Computed values

* tetragonal LiY₄S₅ (space group I4/m): DFT (r2SCAN) T_vis of a 10 nm film 85 %, spectral width of the hyperbolic regime 0.00 eV, mean imaginary part of the interband dielectric function from 800 to 2500 nm 12
* Cmcm BaPd(010) on Fm-3m ZrN(100): r2SCAN+rVV10 interface separation energy 0.680 J/m2, shortest distance across the interface 3.00 angstrom, ΔΦ (film relative to the substrate) 0.0791 eV